Simulation summary

Crystal & Space group & Method & Electronic heat capacity coefficient [mJ/(mol K²)] \\
\hline
A15 Mo3Al & Pm-3n & PBEsol+DMFT & 4.432 \\